1. Mg₂Pb₃S₄Se (R3̄m): DFT-HSE06 conventional cell volume (hexagonal axes) 701.7 Å³, number of formula units Z 3
2. TaNb2PO10 (Pm): MACE-MPA-0 (machine-learned potential) unit cell volume (14 atoms) 191.9 Å³, volume per atom 13.71 Å³